DFT results

orthorhombic K4TiSe4 (space group Pnma, No. 62)
functional: r²SCAN+rVV10
magnetic moment: 0.00 μB per formula unit

tetragonal FePd2Pt (space group P4/mmm, No. 123)
functional: r2SCAN
net magnetic moment: 4.59 μB per formula unit

cubic NaPF6 (space group Fm-3m, No. 225)
functional: r²SCAN+rVV10
total magnetic moment per formula unit: 0.00 μB

cubic double perovskite Sr2AlSbO6
functional: r2SCAN
net magnetic moment: 0.00 μB/formula unit

orthorhombic YCo2In (space group Pmma, No. 51)
functional: r2SCAN
remark: the magnetic order is undecided
total spin moment per formula unit: 0.00 μB

orthorhombic Sc2Pt (space group Pnma, No. 62)
functional: r2SCAN
net magnetic moment: 0.00 μB per formula unit

monoclinic TiTaO4 (space group P2/c, No. 13)
functional: AM05
total magnetization per formula unit: 1.01 μB

tetragonal Ir2Ni3Pt9Ag2 (space group I4/mmm, No. 139)
functional: r2SCAN
remark: doubtful; another spin order may be lower
magnetic moment: 4.41 μB/formula unit